- Na₃NO₃Se in R3c: MACE-MPA-0 (machine-learned potential) unit cell volume (hexagonal axes, Z = 6) 734.8 Å³, volume per atom 15.31 Å³
- stannite copper cadmium tin selenide in I4̄2m: BEEF-vdW unit cell volume 417.9 Å³, number of atoms in the cell 16
- Mg₂Sn₂GeO₈ in C2/m: PBEsol volume of the unit cell 306.0 Å³, number of atoms in the cell 26, volume per atom 11.77 Å³
- Si2SeS3 in I41/acd: r²SCAN cell volume 2401 Å³, number of formula units Z 16